With DFT-LDA, we obtain for IrScY (space group P-62m) (remark: doubtful: it includes the strain energy of another functional's geometry) a formation energy of -0.75 eV/atom.
With optB88-vdW, we obtain for C15 V2Zr a formation energy of 0.04 eV/atom.
With r2SCAN meta-GGA, we obtain for cubic double perovskite strontium aluminum niobate a formation energy of -3.29 eV/atom.
Calculations on SrAuAl (space group P213) with r2SCAN meta-GGA yield a formation energy of -0.68 eV/atom.
With r2SCAN+U, we obtain for Ti4Ba3O9 (space group C2) a formation energy of -3.14 eV/atom.
Calculations on SiGe7 (space group I-42m) with r2SCAN meta-GGA yield a formation energy of 0.00 eV/atom.
Calculations on GaNiF6 (space group R-3) (FM) with DFT-LDA (remark: doubtful: it includes the strain energy of another functional's geometry) yield a formation energy of -2.28 eV/atom.
With r2SCAN meta-GGA, we obtain for Hf6AlO9N3 (space group R3) a formation energy of -3.18 eV/atom.
With MACE-MPA-0 (machine-learned potential), we obtain for CdCu2SiSe2Te2 (space group Fmm2) a formation energy of -0.28 eV/atom.
With HSE06 hybrid DFT, we obtain for Ni2IrLa2 (space group Immm) a formation energy of -0.46 eV/atom.
With PBE+D3, we obtain for magnesium tetraboride (space group Pnma) a formation energy of -0.16 eV/atom. When MgB4 (Pnma) is measured, the formation enthalpy is -25.1 kcal/mol, or -0.218 eV/atom (298 K, high-temperature equilibrium).
With r2SCAN+U, we obtain for CrFeLi2O4 (space group P-1) a formation energy of -2.17 eV/atom.
Calculations on MgNa2GeO4 (space group Pc) with r2SCAN meta-GGA yield a formation energy of -2.21 eV/atom.
Calculations on La4Ni3Ge12 (space group Pmm2) with r2SCAN meta-GGA yield a formation energy of -0.59 eV/atom.
Calculations on Sn2Si2CGe3 (space group Cmm2) with MS-PBEl (remark: doubtful: it includes the strain energy of another functional's geometry) yield a formation energy of 0.35 eV/atom.
With GGA-PBEsol, we obtain for magnesium orthostannate (space group C2/m) a formation energy of -2.30 eV/atom.
Calculations on C7H7CuNO6 (space group C2/c) with r2SCAN+rVV10 yield a formation energy of -0.61 eV/atom.
With r2SCAN+U, we obtain for CuMnO2 (space group C2/m) a formation energy of -1.50 eV/atom.
With r2SCAN meta-GGA, we obtain for SnLa2Si2 (space group Cmmm) a formation energy of -0.79 eV/atom.
Calculations on PuMnRa2O6 (space group Fmmm) with r2SCAN+U yield a formation energy of -2.92 eV/atom.
Calculations on SnMn2NiO6 (space group P1) with r2SCAN+U yield a formation energy of -1.79 eV/atom.
With HSE06 hybrid DFT, we obtain for In4HgP4S (space group R3m) a formation energy of -0.33 eV/atom.
With r2SCAN meta-GGA, we obtain for WTa11 (space group Cmmm) a formation energy of -0.01 eV/atom.
Calculations on V6N (space group P-31m) with r2SCAN-L yield a formation energy of -0.30 eV/atom.
With r2SCAN meta-GGA, we obtain for NdEr3S6 (space group P21/m) a formation energy of -2.42 eV/atom.
Calculations on Cd4MgO5 (space group I4/m) with r2SCAN meta-GGA yield a formation energy of -1.55 eV/atom.
Calculations on Hg2SO4 (space group P2/c) with GGA-PBE yield a formation energy of -0.94 eV/atom. As measured, it has a formation enthalpy of -741.99 kJ/mol (298 K).
With r2SCAN meta-GGA, we obtain for BeMn15Ca7BaP16 (space group P3m1) a formation energy of -0.96 eV/atom.
With HSE06 hybrid DFT, we obtain for Pt4GeSe5 (space group R-3m) a formation energy of -0.08 eV/atom.
With r2SCAN meta-GGA, we obtain for ZnPdGd (space group Pnma) a formation energy of -0.72 eV/atom.
With B3LYP, we obtain for zinc-blende copper iodide a formation energy of -0.41 eV/atom. In experiments on CuI (F-43m), the formation enthalpy is -67.8 kJ/mol, or -0.351 eV/atom (298.15 K).
Calculations on Ru4Fe3Cr (space group P4/mmm) with r2SCAN meta-GGA yield a formation energy of 0.08 eV/atom.